Computed values

Task: estimate the r²SCAN result for BNi6Sr2 (Fm-3m).
Answer: CIELAB lightness 75, a* -4, CIELAB b* -3 and chroma (C*_ab) 5

Task: estimate the GGA-PBEsol result for Al5W (R32) (+3.6% strain applied along the [1-100] axis).
Answer: average DOS within approximately ±0.2 eV of the Fermi level 0.250 states/eV per atom, E_strained − E_unstrained 10.25 meV/atom and uniaxial tensile stress (negative in compression) 5.608 GPa

Task: estimate the mBEEF result for CaS4W (P2/c).
Answer: theoretical min. direct gap 0.929 eV

Task: estimate the r2SCAN+rVV10 result for K2NaH2IO6·4H2O (P-1).
Answer: stiffness matrix element C45 -0.8 GPa, stiffness matrix element C46 0.5 GPa and stiffness matrix element C56 0.6 GPa

Q: What does PET-OMat-S (machine-learned potential) give for TaTi5Pt2 (P-4m2) (on the lattice of TaTi5Fe2)?
A: The G_VRH is 90.72 GPa, the Hill-averaged Young's modulus is 239.8 GPa, the single-crystal elastic constant C11 is 384.8 GPa, the single-crystal elastic constant C12 is 142.6 GPa, the single-crystal elastic constant C13 is 145.9 GPa and the single-crystal elastic constant C33 is 376.2 GPa.

Q: What does HSE give for InTa3 (P4/mmm) (-1.2% biaxial strain parallel to (100)) (remark: without LO-TO splitting)?
A: The highest-frequency Γ mode without LO–TO splitting is 189 cm-1.

Q: What does r²SCAN give for NiPd2Zn (I4/mmm)?
A: The formation energy is -0.3 eV per atom.

Task: estimate the r2SCAN+rVV10 result for Cs2K2O4Ti (I-42m).
Answer: energy above hull (E_hull) 76 meV/atom, cohesive energy E_c 4.41 eV per atom and density 3.28 g/cm³

Q: What does G0W0 from r2SCAN (with r2SCAN's spin-orbit coupling added) give for bismuthinite (Bi2S3) (Pnma)?
A: The theoretical lowest direct G₀W₀ quasiparticle gap including SOC is 1.52 eV and the theoretical E_g,dir − E_g (G0W0+SOC) is 0.03 eV.

Q: What does r²SCAN give for LuS3Sm (Cmcm)?
A: The hole eff. mass (c direction) is 0.35 m0, the hole effective mass along the b axis is 1.4 m0 and the effective hole mass parallel to a is 1.5 m0.

Task: estimate the r²SCAN result for ReZr2 (P42/mnm).
Answer: plasma energy 2.09 eV, rms Fermi velocity ⟨v_F²⟩^(1/2) 1.89 ×10⁵ m/s, ρ·λ 23.3 ×10⁻¹⁶ Ω m², minimum plasma energy ħω_p 2.01 eV, maximum plasma frequency 2.25 eV and best-axis ρλ 20.0 ×10⁻¹⁶ Ω m²

Task: estimate the r2SCAN with HSE06 band edges result for N replacing O in corundum-type Ga2O3.
Answer: trap level E_t − E_v (0/-) 2.31 eV and trap depth E_c − E_t (0/-) 2.31 eV
Experiment gives Ga2O3 (β, C2/m) a defect level above the valence band of 0.165 eV (film, for N, acceptor).

Q: What does r2SCAN+rVV10 give for Cl8OTa2 (C2/m)?
A: The effective electron mass at 10° to the [101] direction is 1.7 m0, the effective electron mass at 5° to the [10−1] direction is 12 m0 and the b-axis electron effective mass is 22 m0.

Q: What does r²SCAN give for AuGa4PdY2 (Amm2)?
A: The g(E_F) is 0.24 per eV per atom.

Q: What does r2SCAN+SOC give for hole carriers in BiO7Y3 (P-1)?
A: The thermopower at 900 K for a doping level of 1e+18 cm⁻³ is 803 uV/K, the thermopower at 900 K for a doping level of 1e+19 cm⁻³ is 605 uV/K, the thermopower at 900 K for a doping level of 1e+20 cm⁻³ is 407 uV/K and the thermopower at 900 K for a doping level of 1e+21 cm⁻³ is 210 uV/K.

Q: What does r²SCAN give for CaIn6Pt4 (I-42m)?
A: The 3d-projected local density of states at the Fermi level per eV per calcium atom is 0.36, the 5d-projected local density of states at the Fermi level per eV per platinum atom is 0.21, the 5s-projected local density of states at the Fermi level per eV per indium atom is 0.055 and the 5p-projected local density of states at the Fermi level per eV per indium atom is 0.51.